Simulation summary

- RaPtBr$_{6}$ (R$\bar{3}$m, no. 166): DFT-HSE06 cell volume V (hexagonal axes) 816.8 Å³, number of atoms in the cell 24
- Ge$_{5}$Si$_{2}$C (P3m1, no. 156): GFN1-xTB (tight binding) cell volume V (Z = 1) 167.5 Å³
- TiRh$_{2}$ (Pnma, no. 62): DFT-r2SCAN cell volume V (Z = 4) 170.9 Å³
- A15 Nb$_{3}$Ge: DFT-r2SCAN cell volume V 136.3 Å³, number of formula units Z 2
- Tl$_{2}$Si$_{4}$O$_{9}$ (P6$_{3}$/m, no. 176): DFT-r2SCAN cell volume V 375.3 Å³, number of formula units Z 2, volume per atom 12.51 Å³
- KBiO$_{3}$ (R$\bar{3}$c, no. 167): SevenNet-0 (machine-learned potential) cell volume V (hexagonal axes, 30 atoms) 464.9 Å³
- Ti$_{2}$V$_{2}$Ir (I4/mmm, no. 139): SevenNet-l3i5 (machine-learned potential) cell volume V (Z = 2) 147.1 Å³
- Zn$_{4}$OTe$_{3}$ (P$\bar{4}$3m, no. 215): r2SCAN+SOC cell volume V 187.6 Å³, number of atoms in the cell 8
- ZnYInGeN$_{4}$ (C2, no. 5): DFT-r2SCAN cell volume V 224.5 Å³, number of formula units Z 2
- NbP (Fm-3m): WC cell volume V 127.3 Å³, number of atoms in the cell 8
- cubic RuSe$_{2}$: DFT-PBEsol cell volume V (12 atoms) 207.4 Å³
- Pb$_{4}$SnSe$_{5}$ (R$\bar{3}$m, no. 166): PET-OMAD-S (machine-learned potential) cell volume V (hexagonal axes, Z = 3) 840.6 Å³